When CoMoSi [F4̄3m, no. 216] is calculated with PET-OMat-S (machine-learned potential), the conventional cell volume is 170.6 Å³ and the number of formula units Z is 4.
When K₆NbSe₈Ta [R3, no. 146] is calculated with DFT (r2SCAN), the conventional cell volume (hexagonal axes) is 1567 Å³ and the number of formula units Z is 3.
We ran DFT-PBEsol on AgCuO₆Ta₂ [R32, no. 155] and found that its conventional cell volume (hexagonal axes, Z = 3) is 342.9 Å³ and its volume per atom is 11.43 Å³.
When GeP₂Sn [I4̄2d, no. 122] is calculated with DFT-PBEsol, the conventional cell volume is 345.2 Å³ and the number of atoms in the cell is 16.
We ran hybrid DFT (HSE06) on Li₂NiO₄Pt [P2/m, no. 10] and found that its conventional cell volume is 74.40 Å³ and its number of formula units Z is 1.
When AsBi₂Sc₄Te [P2/m, no. 10] is calculated with r2SCAN+rVV10, the conventional cell volume (Z = 1) is 197.0 Å³.
We ran DFT-PBEsol on Cd₂SeTe [Pmc2₁, no. 26] and found that its conventional cell volume (8 atoms) is 249.2 Å³.
We ran DFT-PBEsol on Al₃Co₃Ga [R3̄m, no. 166] and found that its conventional cell volume (hexagonal axes, 21 atoms) is 269.6 Å³.
When Pt2ZnB [Imma] is calculated with DFT (r2SCAN), the conventional cell volume is 227.9 Å³, the number of formula units Z is 4 and the volume per atom is 14.24 Å³.
We ran DFT-PBEsol on BiF₇Pb₂ [Imm2, no. 44] and found that its conventional cell volume (20 atoms) is 305.6 Å³.
We ran DFT-PBEsol on Zn2SeTe [R3m] and found that its conventional cell volume (hexagonal axes, 12 atoms) is 300.6 Å³ and its volume per atom is 25.05 Å³.
We ran DFT (r2SCAN) on Heusler Ag₂InLa and found that its conventional cell volume is 373.4 Å³ and its number of atoms in the cell is 16.
We ran DFT-PBEsol on I₆KLaTl₂ [R3, no. 146] and found that its conventional cell volume (hexagonal axes) is 1401 Å³, its number of formula units Z is 3 and its volume per atom is 46.69 Å³.
When Cs2LiAgPo2 [Pmma] is calculated with r2SCAN+rVV10, the conventional cell volume (12 atoms) is 469.7 Å³ and the volume per atom is 39.14 Å³.
When Fr2EuBr4 [I4/mmm] is calculated with r2SCAN+rVV10, the conventional cell volume (Z = 2) is 621.9 Å³.
We ran DFT-PBEsol on CdMg₄S₅ [I4̄m2, no. 119] and found that its conventional cell volume is 459.3 Å³ and its number of formula units Z is 2.
When V₅Zn [Cmmm, no. 65] is calculated with PET-OMAD-S (machine-learned potential), the conventional cell volume (12 atoms) is 155.7 Å³ and the volume per atom is 12.98 Å³.
When Co₂Pd [C2/m, no. 12] is calculated with DFT-PBE, the conventional cell volume (Z = 4) is 150.6 Å³ and the volume per atom is 12.55 Å³.
When Pb2SSe [I-42d] is calculated with hybrid DFT (HSE06), the conventional cell volume is 609.7 Å³, the number of atoms in the cell is 16 and the volume per atom is 38.11 Å³.
When Al₈As₃P₅ [Pm, no. 6] is calculated with MACE-MPA-0 (machine-learned potential), the conventional cell volume is 345.5 Å³ and the number of formula units Z is 1.
We ran DFT (r2SCAN) on Ca2Au4Al3 [Cmce] and found that its conventional cell volume is 702.0 Å³ and its number of atoms in the cell is 36.
We ran MS0 on VNi3Si2 [P-6m2] and found that its conventional cell volume (6 atoms) is 68.12 Å³.
We ran PET-OMat-S (machine-learned potential) on C₃Ta₂Zr [P3̄m1, no. 164] and found that its conventional cell volume is 70.56 Å³, its number of atoms in the cell is 6 and its volume per atom is 11.76 Å³.
We ran DFT-PBEsol on Al₄CoGd₂Sn₂ [I4/mmm, no. 139] and found that its conventional cell volume is 362.5 Å³ and its number of formula units Z is 2.
When ClO₄Sr₂V [Pbcm, no. 57] is calculated with DFT (r2SCAN), the conventional cell volume is 565.4 Å³, the number of formula units Z is 4 and the volume per atom is 17.67 Å³.
We ran DFT (r2SCAN) on Co₂Ga₂La [Fmmm, no. 69] and found that its conventional cell volume is 349.8 Å³ and its number of atoms in the cell is 20.
When manganese thiochromite (MnCr₂S₄) [C2/m, no. 12] is calculated with DFT (r2SCAN), the conventional cell volume (Z = 2) is 248.9 Å³.
We ran DFT (LDA) on SSnSr₃ [Pm3̄m, no. 221] and found that its conventional cell volume (Z = 1) is 167.7 Å³ and its volume per atom is 33.54 Å³.
We ran DFT-PBE on Ge₃Si₅ [R3m, no. 160] and found that its conventional cell volume (hexagonal axes, 24 atoms) is 517.6 Å³.
We ran r2SCAN+rVV10 on Cl₆CsLiOs [P312, no. 149] and found that its conventional cell volume is 267.0 Å³ and its number of formula units Z is 1.
We ran DFT (r2SCAN) on Hf2PbC [P63/mmc] and found that its conventional cell volume is 143.5 Å³ and its number of atoms in the cell is 8.
When CaF2-type cobalt disilicide is calculated with vdW-DF2, the conventional cell volume (12 atoms) is 165.0 Å³ and the volume per atom is 13.75 Å³.